Computed values

Task: estimate the r2SCAN meta-GGA result for La5In3O (I4/mcm).
Answer: electric field gradient V_zz at O -0.28 ×10²¹ V/m², η_Q(O) 0.00, magnitude of C_Q(O) 0.176 MHz and position of the highest-frequency peak in the oxygen NQR spectrum 0.053 MHz

Q: What does r2SCAN meta-GGA give for LaPd2Sb (R-3m)?
A: The electric field gradient V_zz at La is -8.30 ×10²¹ V/m², the η_Q(La) is 0.00, the magnitude of C_Q(La) is 41.3 MHz, the position of the highest-frequency peak in the lanthanum NQR spectrum is 8.86 MHz, the electric field gradient V_zz at Pd is 12.3 ×10²¹ V/m² and the η_Q(Pd) is 0.00.

Q: What does r2SCAN meta-GGA give for Pb3UO6 (Pnma)?
A: The electric field gradient V_zz at U is 15.5 ×10²¹ V/m² and the η_Q(U) is 0.27.

Task: estimate the r2SCAN meta-GGA result for silver indium diselenide (R-3m).
Answer: electric field gradient V_zz at Se -1.11 ×10²¹ V/m² and η_Q(Se) 0.00

Task: estimate the r2SCAN meta-GGA result for Ti2ZnGe3 (Amm2).
Answer: electric field gradient V_zz at Zn 0.38 ×10²¹ V/m², η_Q(Zn) 0.70, magnitude of C_Q(Zn) 1.11 MHz and position of the highest-frequency peak in the zinc NQR spectrum 0.308 MHz

Task: estimate the r2SCAN+U result for Na2ZnMnO4 (P2/m).
Answer: electric field gradient V_zz at Zn 6.77 ×10²¹ V/m², η_Q(Zn) 0.08, magnitude of C_Q(Zn) 20.0 MHz, position of the highest-frequency peak in the zinc NQR spectrum 5.98 MHz, electric field gradient V_zz at Mn -5.52 ×10²¹ V/m² and η_Q(Mn) 0.40

Task: estimate the r2SCAN meta-GGA result for Ba2YBiO6 (C2/m).
Answer: electric field gradient V_zz at Bi 0.85 ×10²¹ V/m², η_Q(Bi) 0.83, magnitude of C_Q(Bi) 8.65 MHz and position of the highest-frequency peak in the bismuth NQR spectrum 1.36 MHz

Task: estimate the r2SCAN meta-GGA result for V6FeGe (Pm-3).
Answer: electric field gradient V_zz at V -3.81 ×10²¹ V/m², η_Q(V) 0.51, magnitude of C_Q(V) 4.79 MHz, position of the highest-frequency peak in the vanadium NQR spectrum 0.999 MHz, electric field gradient V_zz at Fe 0.00 ×10²¹ V/m² and electric field gradient V_zz at Ge 0.00 ×10²¹ V/m²

Q: What does r2SCAN meta-GGA give for YAg3S3 (R-3)?
A: The electric field gradient V_zz at Ag is -6.99 ×10²¹ V/m², the η_Q(Ag) is 0.63, the electric field gradient V_zz at Y is 0.132 ×10²¹ V/m², the η_Q(Y) is 0.00, the electric field gradient V_zz at S is 6.03 ×10²¹ V/m² and the η_Q(S) is 0.26.

Q: What does r2SCAN+U give for RbV2WO8 (C2/m)?
A: The electric field gradient V_zz at Rb is -1.70 ×10²¹ V/m², the η_Q(Rb) is 0.39, the magnitude of C_Q(Rb) is 5.48 MHz, the position of the highest-frequency peak in the rubidium NQR spectrum is 2.81 MHz, the electric field gradient V_zz at V is -1.71 ×10²¹ V/m² and the η_Q(V) is 0.84.

Q: What does r2SCAN meta-GGA give for Zr3RhO (Cmcm)?
A: The electric field gradient V_zz at Rh is 12.3 ×10²¹ V/m², the η_Q(Rh) is 0.52, the electric field gradient V_zz at O is -1.22 ×10²¹ V/m², the η_Q(O) is 0.24, the magnitude of C_Q(O) is 0.755 MHz and the position of the highest-frequency peak in the oxygen NQR spectrum is 0.224 MHz.

Task: estimate the r2SCAN meta-GGA result for Pu2Al3Ge (R-3m).
Answer: electric field gradient V_zz at Al 1.96 ×10²¹ V/m², η_Q(Al) 0.62, magnitude of C_Q(Al) 6.94 MHz, position of the highest-frequency peak in the aluminum NQR spectrum 1.96 MHz, electric field gradient V_zz at Ge 5.52 ×10²¹ V/m² and η_Q(Ge) 0.20